Calculations on Mo1 Nb15 (Cmmm) with GFN1-xTB (tight binding) yield a unit cell volume (32 atoms) of 601.9 Å³.
With optB88-vdW, we obtain for CaPbSe2 (R-3m) a unit cell volume (hexagonal axes) of 341.7 Å³ and a number of atoms in the cell of 12.
With r2SCAN, we obtain for As2 Cu6 Se1 (P4/nmm) a unit-cell volume of 256.1 Å³, a number of formula units Z of 2 and a volume per atom of 14.23 Å³.
Calculations on Br4 Ga1 I2 Mo1 (Pmma) with r2SCAN+U+rVV10 yield a unit cell volume (Z = 2) of 514.6 Å³.
Calculations on Ga2 Mg5 (Ibam) with r2SCAN yield a conventional cell volume (Z = 4) of 564.5 Å³.
With r2SCAN, we obtain for Bi1 H1 In1 Mg1 (P4/nmm) a unit cell volume of 163.1 Å³ and a number of formula units Z of 2.
With vdW-DF2, we obtain for As2 B4 In1 N3 (R3m) a volume of the unit cell (hexagonal axes) of 357.1 Å³ and a number of formula units Z of 3.
Calculations on hcp Sn with r2SCAN (remark: doubtful) yield a unit cell volume of 54.05 Å³, a number of atoms in the cell of 2 and a volume per atom of 27.02 Å³.
Calculations on Pt3 Ta1 (P2$_1$/m) with r2SCANh yield a unit-cell volume of 247.7 Å³, a number of atoms in the cell of 16 and a volume per atom of 15.48 Å³.
Calculations on Ga1 In2 Pt1 Zr4 (I4mm) with r2SCAN yield a cell volume of 647.1 Å³ and a number of atoms in the cell of 32.
With optB88-vdW, we obtain for C2 Ge2 Si5 Sn1 (R3m) a volume of the unit cell (hexagonal axes) of 548.1 Å³, a number of atoms in the cell of 30 and a volume per atom of 18.27 Å³.
With PBE, we obtain for Au1 Co3 (Pm-3m) a cell volume (Z = 1) of 50.92 Å³.
With PET-OMat-S+D3(BJ) (machine-learned potential), we obtain for Al4 S1 Se2 Te1 (R3m) a volume of the conventional unit cell (hexagonal axes, 24 atoms) of 599.5 Å³.
With rVV10, we obtain for C7H16F3NO3S (P-1) a volume of the conventional unit cell (62 atoms) of 580.9 Å³ and a volume per atom of 9.369 Å³.
With PBEsol, we obtain for Al1 In3 N3 P1 (Pm) a unit cell volume of 129.2 Å³ and a number of formula units Z of 1.
Calculations on BeSiN2 (P3m1) with PBEsol yield a cell volume (Z = 1) of 33.97 Å³.
With PET-OMat-S (machine-learned potential), we obtain for BaTe (R3m) a volume of the conventional unit cell (hexagonal axes, Z = 6) of 537.3 Å³.
Calculations on Pb2ThO4 (P4/nmm) with r2SCAN yield a conventional cell volume of 257.6 Å³ and a number of atoms in the cell of 14.
With LDA, we obtain for Te1 Zn1 a unit cell volume of 215.8 Å³ and a number of formula units Z of 4.
Calculations on Ag2 Pb1 S2 Se2 Ti1 (C2) with LDA yield a unit cell volume of 359.3 Å³ and a number of formula units Z of 2.
Calculations on Ruddlesden-Popper Sr$_3$Cr$_2$O$_7$ with r2SCAN yield a unit cell volume of 290.9 Å³ and a number of atoms in the cell of 24.
Calculations on Ag3 Ti2 (C2/m) with SevenNet-l3i5 (machine-learned potential) yield a cell volume of 172.3 Å³ and a number of formula units Z of 2.
With vdW-DF2, we obtain for Ag1 Cd1 Cu1 Ge1 Se4 (I-4) a unit-cell volume (16 atoms) of 459.5 Å³ and a volume per atom of 28.72 Å³.
Calculations on Na1 Te4 Tl3 (I422) with HSEsol yield a cell volume (Z = 2) of 502.1 Å³ and a volume per atom of 31.38 Å³.
Calculations on Sn2Si3C2Ge3 (Imm2) with PBE yield a cell volume (20 atoms) of 376.9 Å³ and a volume per atom of 18.84 Å³.
Calculations on Be1 Hg1 S4 Zn2 (R3m) with r2SCAN-L yield a unit cell volume (hexagonal axes) of 473.7 Å³ and a number of formula units Z of 3.
With PBEsol+D3, we obtain for Sn1 Te1 Tl2 (I-42d) a conventional cell volume of 588.3 Å³ and a number of formula units Z of 4.
Calculations on ZnCdAs2P2 (P1) with r2SCAN+rVV10 yield a unit cell volume of 128.7 Å³ and a number of formula units Z of 1.
With PET-OMAD-S (machine-learned potential), we obtain for Lu1 O3 Y1 (P3m1) a volume of the conventional unit cell of 66.76 Å³ and a number of formula units Z of 1.
Calculations on Ga1 In1 Li2 O4 (I-4) with PET-OMat-S+D3(BJ) (machine-learned potential) yield a unit cell volume of 190.0 Å³ and a number of atoms in the cell of 16.
Calculations on Mg2 Ni1 O3 (P3$_1$12) with r2SCAN+U yield a unit cell volume of 166.3 Å³ and a number of atoms in the cell of 18.
With PET-OMat-S (machine-learned potential), we obtain for C1 Fe2 Sc2 Sn2 (C2/m) a unit cell volume (14 atoms) of 236.1 Å³.